{"formula": "monoclinic CoMn2Ti2S8", "sg": "C2/m", "case": "absolute temperature 300 K", "xc": "r2SCAN meta-GGA", "median heat-carrier speed in the most thermally conductive direction [km s⁻¹]": 2.4, "median relaxation time τ of the heat carriers in the direction of maximum thermal conductivity [ps]": 4.4}
{"formula": "Cu2ZrSe3", "sg": "C2/m", "case": "electrons", "xc": "HSE06 + SOC", "maximum PF/τ at 300 K with a Seebeck coefficient of at least 100 μV/K in magnitude [×10¹⁰ W/(m K² s)]": 6.3}
{"formula": "triclinic Ga3Al2", "sg": "P-1", "xc": "r2SCAN meta-GGA", "remark": "metallic, and in good metals electrons carry most of the heat", "B/G": 5.24, "longitudinal acoustic velocity [km s⁻¹]": 4.09, "shear wave velocity [km s⁻¹]": 1.60, "average sound speed v_avg [km s⁻¹]": 1.81, "Debye temperature θ_D [K]": 210, "κ_min [W/m-K]": 0.61}
{"formula": "monoclinic NiPdSi2", "sg": "P21/m", "case": "neutral nickel vacancy (VNi), Ni-rich limit", "xc": "r2SCAN meta-GGA", "formation energy [eV]": 1.79}
{"formula": "CoNi3Si4", "sg": "R3", "case": "+3% biaxial strain in the (11-20) plane, other dimensions held", "xc": "BEEF-vdW", "average DOS within approximately ±0.2 eV of the Fermi level [states/eV per atom]": 0.348}
{"formula": "tetragonal Sc2Mg2Zr", "sg": "I4/mmm", "xc": "r2SCAN meta-GGA", "shear modulus μ [GPa]": 36.0, "modulus of elasticity [GPa]": 88.8, "transverse contraction ratio": 0.23, "ρ [g/cc]": 3.25, "bulk modulus under hydrostatic loading [GPa]": 55.6, "universal elastic anisotropy index": 2.0}
{"formula": "Tb3Cu3Sb4", "sg": "I-43d", "case": "Cu vacancy", "xc": "r²SCAN with HSE06 band edges", "remark": "4f levels left out", "acceptor ionization energy (-1/0) [eV]": 0.01, "(-1/0) thermodynamic transition level below the conduction band edge [eV]": 0.56}
{"formula": "monoclinic ZnInGa2", "sg": "P21/m", "xc": "r2SCAN meta-GGA", "electric field gradient (EFG) V_zz at zinc nuclei [×10²¹ V/m²]": -1.05, "η_Q(Zn)": 0.63, "unsigned quadrupole coupling constant (QCC) of Zn [MHz]": 3.09, "frequency of the uppermost Zn NQR line [MHz]": 0.870, "electric field gradient (EFG) V_zz at indium nuclei [×10²¹ V/m²]": -7.04, "η_Q(In)": 0.82}
{"formula": "CaFeN2", "sg": "Fdd2", "case": "double counting: following, bands: pbesol, kelvin: 600", "xc": "PBEsol+DMFT at 600 K, paramagnetic", "band gap of the paramagnetic state from DMFT [eV]": 0.0, "m*/m_DFT from DMFT": 2.92, "γ_DMFT per f.u. [mJ/(mol K²)]": 22.8, "long-time μ_loc (DMFT) [μ_B]": 1.56, "DMFT instantaneous local magnetic moment [μ_B]": 2.4}
{"formula": "hexagonal Hf3Ti2Sn3", "sg": "P63/mcm", "xc": "r2SCAN meta-GGA", "unsigned quadrupole coupling constant (QCC) of Ti [MHz]": 15.8, "frequency of the uppermost Ti NQR line [MHz]": 3.40, "electric field gradient (EFG) V_zz at tin nuclei [×10²¹ V/m²]": 11.8, "η_Q(Sn)": 0.52}
{"formula": "tetragonal CoPdN", "sg": "P4/mmm", "case": "face: (0 0 1)", "xc": "a learned potential, on slabs that it relaxed and DFT didn't", "Wulff-averaged surface energy from slabs optimized by a machine learning interatomic potential without DFT relaxation [J m⁻²]": 1.64, "area fraction of the dominant facet family in the Wulff shape (MLIP-relaxed slabs, no DFT relaxation) [%]": 40, "Wulff shape flatness (MLIP-relaxed slabs, no DFT relaxation)": 1, "elongation of the Wulff construction from slabs optimized with a machine learning interatomic potential but not with DFT": 1.24, "sphericity Ψ of the Wulff construction from slabs optimized with a machine-learned interatomic potential and not with DFT": 0.92, "area fraction of {001} facets in the Wulff shape (MLIP-relaxed slabs, no DFT relaxation) [%]": 13}
{"formula": "monoclinic La2ZnPdO6", "sg": "P21/c", "case": "substitutional vanadium impurity at the zinc site, in equilibrium with the host's decomposition products", "xc": "r²SCAN with HSE06 band edges", "remark": "further charges may be stable", "ΔE_f(q = +1) with the Fermi energy at the VBM [eV]": 0.64}